First-principles data

When FeCo4 (I4/m, no. 87) is calculated with the RPA on a reaction (on r2SCAN's orbitals), the energy given off on taking up solid S by the RPA is 0.92 eV per S atom.